With PBEsol, on the structure from HSEsol, we obtain for sulvanite Cu3NbSe4 (P-43m) an optical dielectric constant ε_∞ (PBEsol) of 7.47.